SevenNet-0 (machine-learned potential) predicts that PtCuNi in P3m1 has a unit cell volume (6 atoms) of 78.28 Å³ and a volume per atom of 13.05 Å³. r²SCAN gives Cd2 Hg3 S5 in R3m a unit cell volume (hexagonal axes) of 776.3 Å³ and a number of atoms in the cell of 30. PBE+SOC predicts that In2Ag3Sn2 in C2/m has a unit cell volume (14 atoms) of 321.7 Å³ and a volume per atom of 22.98 Å³. PET-OMat-S (machine-learned potential) gives Co1 Mo2 in Fm-3m a unit cell volume of 188.3 Å³, a number of atoms in the cell of 12 and a volume per atom of 15.69 Å³. GGA-PBEsol predicts that Pb7SeTe6 in C2/m has a unit cell volume (Z = 2) of 914.7 Å³. SevenNet-0 (machine-learned potential) gives In3 Rh1 in P42/mnm a unit cell volume (16 atoms) of 367.8 Å³. r²SCAN gives Co1 Fe1 Nb2 in Fm-3m a unit cell volume (16 atoms) of 233.3 Å³ and a volume per atom of 14.58 Å³. GGA-PBEsol predicts that Fe8 Mo1 in I4/mmm (remark: doubtful) has a unit cell volume of 204.9 Å³ and a number of formula units Z of 2. GGA-PBEsol predicts that bismuth arsenide in P63/mmc has a unit cell volume (Z = 2) of 106.7 Å³ and a volume per atom of 26.67 Å³. MS-B86bl gives Au1 Ni3 in Pm-3m a unit cell volume of 48.77 Å³, a number of formula units Z of 1 and a volume per atom of 12.19 Å³. HSE06+D3(BJ) gives S6 Sn1 Ti1 Zr1 in Cm a unit cell volume of 371.1 Å³, a number of atoms in the cell of 18 and a volume per atom of 20.62 Å³. PET-OMat-S (machine-learned potential) gives TaSiC2 in P3m1 a unit cell volume (Z = 3) of 148.6 Å³.